Calculated properties

We ran r²SCAN+rVV10 with HSE06 band edges on cubic Ar (110)/post-perovskite CaPtO3 (110) and found that its valence offset (film less substrate) is -4.86 eV and its conduction offset (film less substrate) is 2.44 eV.

When cubic Lu2O3 (110)/cubic BaTe (100) is calculated with r²SCAN+rVV10 with HSE06 band edges, the valence offset (film less substrate) is -2.34 eV and the conduction offset (film less substrate) is 1.33 eV.